Fe2Pt in Immm was studied in r2SCAN, where its shear modulus equals 67.9 GPa, its E-modulus equals 183 GPa, its ν equals 0.35, its density ρ equals 12.7 g cm⁻³, its bulk modulus equals 197 GPa and its universal anisotropy factor A_U equals 2.4. Ba4YMo3O12 in Immm was studied in r2SCAN+U, where its 2p-projected electron count per O site in the occupied bands equals 5.0 and its occupied O 2p band center relative to the valence band maximum equals -3.62 eV. Within r2SCAN shifted to the HSE06 gap, KAgP2O6 in P2_1/c is found to have a refractive index (589 nm, 13° from c) of 1.60, a refractive index along the b axis at 589 nm of 1.60 and a n (λ = 589 nm, E at 18° to a) of 1.62. Cs2TlAgCl6 in Fm-3m was studied in r2SCAN+rVV10, where its volume per atom equals 29.0 A^3/atom. Within r2SCAN+rVV10, I-4 Cu2ZnGeTe4(001) on Im-3 IrAs3(100) is found to have a work of separation (WoS) of 1.23 J m⁻² and a closest atomic contact across the interface of 2.43 angstrom. Co2Pd6Cu in Fmmm was studied in r2SCAN (remark: metallic, and in good metals electrons carry most of the heat), where its B/G ratio equals 2.97, its P-wave velocity V_P equals 4.82 km s⁻¹, its shear sound velocity equals 2.32 km s⁻¹, its mean sound speed equals 2.61 km s⁻¹, its T_Debye equals 323 K and its κ_L,min equals 0.91 W/m-K. Within HSE06, Ba3U2NpO9 in C2/m is found to have a largest sphere-integrated Np moment magnitude of 2.60 μB and a largest sphere-integrated U moment magnitude of 1.63 μB. Within r2SCAN+rVV10, Sc3AlTe6 in P-1 (spin polarisation off) is found to have a volume per atom of 30.7 A^3/atom. ThCl4 in I41/amd was studied in PBE0+SOC, where its calculated E_gap equals 6.08 eV. Within r2SCAN, RhBF6 in P-1 is found to have a calculated smallest valence-to-conduction band separation at the same k-point of 1.39 eV. Within r2SCAN, MoPd5Au4 in P4/mmm is found to have an average Bader charge of Mo of 0.78 e, an average Bader charge of Pd of -0.08 e and an average Bader charge of Au of -0.09 e. the La(001)/Hf-terminated SrHfO3(101) interface was studied in r2SCAN+rVV10 (remark: this method failed a lab check: a work of adhesion's change between two substrates), where its interfacial cleavage energy equals 1.52 J m⁻², its work of adhesion W_ad (at most 2γ_metal) equals 1.52 J m⁻² and its wetting angle θ equals 36 deg. Within PBEsol, Sc4N2O3 in C2/m (remark: doubtful) is found to have an orientationally averaged effective hole mass (harmonic average) of 2.632 m0. Within r2SCAN, Aurivillius-phase Bi2W2O9 in Pbcn is found to have a formation energy relative to the convex hull of 0.0 meV per atom, a cohesion energy of 5.54 eV per atom, a density ρ of 8.73 g cm⁻³ and a ΔH_f (incl. SOC) of -1.910 eV per atom. Within r2SCAN+rVV10, Mg4Pt4GeSb3 in P-43m is found to have a volume per atom of 20.0 A^3/atom. The (21-34) surface of Y6AsO12 in R-3 (top layer Y6AsO12, then Y6AsO12) was studied in r2SCAN, where its specific surface energy equals 1.09 J m⁻². Within HSE06, TiOF in Pmmn is found to have a calculated smallest valence-to-conduction band separation at the same k-point of 2.39 eV. Within r2SCAN, CoRuRh2Ir4 in P2/m is found to have a Bader volume averaged over Co sites of 9.9 Å^3, a Bader volume averaged over Ru sites of 13.4 Å^3, a Bader volume averaged over Rh sites of 13.2 Å^3 and a Bader volume averaged over Ir sites of 14.9 Å^3. Experimentally, La0.60Y0.40 (alloy, dhcp, P63/mmc) has a Debye temperature of 175 K. La3Y2 in R-3m was studied in r2SCAN (remark: metallic, and in good metals electrons carry most of the heat), where its B/G ratio equals 1.36, its P-wave velocity V_P equals 3.20 km s⁻¹, its shear sound velocity equals 1.95 km s⁻¹, its mean sound speed equals 2.15 km s⁻¹, its T_Debye equals 194 K and its κ_L,min equals 0.36 W/m-K. MgCd2SSe2 in Cmc2_1 was studied in PBEsol, where its bulk elastic modulus equals 53 GPa. Within PET-OMat-S (machine-learned potential), Cu3Au-type VPt3 (ε_[111] = -2%, uniaxial) is found to have a lowest optical-branch frequency at the BZ center (negative for an imaginary mode) of 103.9 1/cm. Within MACE-MPA-0 (machine-learned potential), ordered BeSn0.5Si0.5P2 in I-4 (ε_biax = +3% in the (001) plane) is found to have a volume per atom of 18.9 A^3/atom. An O-on-S substitution in B1 CaS (Δμ at the growth limit of lowest defect ΔH_f) was studied in r2SCAN with HSE06 band edges, where its ΔE_f(q = +2) with the Fermi energy at the VBM equals 1.40 eV and its ΔE_f(q = 0) with the Fermi energy at the VBM equals 1.14 eV. Within r2SCAN+rVV10 with HSE06 band edges, cubic Ir(110)/orthorhombic SrIn2O4(001) (remark: this method failed a lab check: a barrier's change between two metals on one substrate) is found to have a Schottky barrier to the conduction band of 0.44 eV and a Schottky barrier to the valence band of 3.05 eV.